Calculated properties

Within DFT-r2SCAN, AcRh₂ (Fd-3m, #227) is found to have a conventional cell volume (Z = 8) of 475.7 Å³.
Si₃B₁₁ (Cm, #8) was studied in DFT-r2SCAN, where its conventional cell volume equals 275.5 Å³ and its number of atoms in the cell equals 28.
Hg2SnGeP4 (I-4) was studied in DFT-r2SCAN, where its conventional cell volume equals 382.3 Å³ and its number of formula units Z equals 2.
Within BLYP, BaGa₂Si₂O₈ (C2/c, #15) is found to have a conventional cell volume (Z = 8) of 1627 Å³.
rock-salt scandium monosulphide (Fm-3m, #225) was studied in DFT-r2SCAN, where its conventional cell volume equals 141.6 Å³, its number of formula units Z equals 4 and its volume per atom equals 17.70 Å³.
CoHfS3 (P21/m) was studied in r2SCAN+rVV10, where its conventional cell volume equals 208.7 Å³, its number of formula units Z equals 2 and its volume per atom equals 20.87 Å³.
TaNbCN (R3m, #160) was studied in DFT-PBE, where its conventional cell volume (hexagonal axes, 12 atoms) equals 132.5 Å³ and its volume per atom equals 11.04 Å³.
Within HSE06+D3(BJ), MgThI₆ (P-31m, #162) is found to have a conventional cell volume of 318.8 Å³ and a number of formula units Z of 1.
Within DFT-PBEsol, kesterite-type copper zinc tin sulphide is found to have a conventional cell volume of 310.5 Å³ and a number of atoms in the cell of 16.
YScRu₄B₄ (F222, #22) was studied in DFT-r2SCAN, where its conventional cell volume equals 554.4 Å³ and its number of formula units Z equals 4.
Within DFT-PBEsol, RuRh₂Co₂Al₅ (Cm, #8) is found to have a conventional cell volume (Z = 2) of 248.3 Å³.
AuAg (P-3m1, #164) was studied in DFT-PBEsol, where its conventional cell volume (4 atoms) equals 67.40 Å³.